Simulation summary

orthorhombic Al6Fe3Mn (Amm2, No. 38) by PBEsol → mean distance from Mn to its 8 nearest neighbours 2.486 Å